Calculated properties

| Formula | Symmetry | Case | Functional | Remark | Result |
|---|---|---|---|---|---|
| BaLa2O4 | Fd-3m | - | HSE06 | - | computed minimum direct energy gap 4.84 eV; computed band gap including spin-orbit coupling 4.81 eV |
| K2BaBe2F8 | #166 | - | r²SCAN | - | 3p orbital population per K atom (occupied states) 6.0; mean energy of the filled potassium 3p states measured from the valence band edge -9.10 eV; 5p orbital population per Ba atom (occupied states) 5.9; mean energy of the filled barium 5p states measured from the valence band edge -8.18 eV; 2p orbital population per F atom (occupied states) 5.7; mean energy of the filled fluorine 2p states measured from the valence band edge -1.14 eV |
| Y2ScIrGa3Ge2 | #38 | - | r²SCAN | - | C11 212 GPa; C12 73.9 GPa; C13 63.2 GPa; C22 156 GPa; C23 62.4 GPa; C33 168 GPa |
| HfZrO4 | #65 | - | HSE06 | - | optical dielectric constant 4.21; optical refractive index 2.05; optical anisotropy Δn 0.122; below-gap reflectance 0.119; αel 9.42 Å³ per formula unit |
| CsK2H6N3 | #8 | - | PBEsol | doubtful: the cell and its end members may not have kept one structure | energy of mixing ΔE_mix (reference states: CsH2N and KH2N, both in space group Cm) 2.879 meV/atom |
| ordered Mg0.25Zn0.75S0.25Te0.75 | #25 | - | WC | doubtful: it includes the strain energy of another functional's geometry | enthalpy of formation -0.54 eV per atom |
| YSc3In2N6 | #156 | +1.5% (10-10) biaxial strain | HISS | - | lowest ω_opt(Γ) (< 0 if imaginary) 74.44 cm^-1 |
| Tl3UI7 | #1 | - | r2SCAN+U | - | E_hull 67 meV/atom; crystal density 5.48 g/cm^3 |
| MnFe2Ni3(110) | #12 | 9.3 Å thick layer | PBEsol | doubtful | work function φ 4.27 eV |
| Mn2FeGaO6 | #1 | - | r2SCAN+U | - | C24 10.5 GPa; C25 -5.5 GPa; C26 0.1 GPa; C34 27.1 GPa; C35 0.6 GPa; C36 -0.9 GPa |
| Pm-3m SrHg(111) on P3121 AlAsO4(0001) | - | - | r2SCAN+rVV10 | - | shortest interatomic distance across the interface 2.31 angstrom |
| LiScPtSi | #216 | - | HSE06 | - | computed minimum direct energy gap 2.02 eV; computed band gap including spin-orbit coupling 1.56 eV; computed minimum direct band gap with spin-orbit coupling 1.86 eV |